Calculated properties

With r²SCAN, we obtain for LiAl(SeO$_4$)$_2$ in P$\bar{4}$ a total magnetic moment per atom of 0.0 Bohr magnetons per atom.
Calculations on ScMo$_2$O$_6$ in P2$_1$ with r2SCAN+U yield an incompressibility of 215 GPa.